{"compound": "ordered Rb0.5K0.5Cu2P", "space_group": "I-4m2, No. 119", "method": "r²SCAN+rVV10", "electron effective mass in the ab plane [m₀]": 0.16, "effective mass of electrons along the crystallographic c axis [m₀]": 8.9}
{"compound": "Sc2TaRu3", "space_group": "P4/mmm, No. 123", "method": "r²SCAN", "reflection dip wavelength λ_dip [nm]": 400, "R at the reflectance dip [%]": 45}